Calculations on PbSn11S24 (R-3) with HSE06+D3 yield a volume of 22 Å³/atom.

Calculations on stannite CZTSe with r²SCAN yield a colour CIELAB (L*) of 58, a colour CIELAB (a*) of -3, a colour CIELAB (b*) of 2 and a colour CIELAB (C*) of 3.

Calculations on tetragonal La2CrPd3As4 (P-4m2, no. 115) with r²SCAN yield a bulk modulus of 107 GPa.

With r²SCAN+rVV10, we obtain for triclinic AgPuH2Cl8 (P-1, no. 2) an energy above hull of 33 meV/atom, a cohesive energy of 3.05 eV/atom, a density of 3.67 g/cm³ and a formation energy with spin-orbit coupling of -1.228 eV/atom.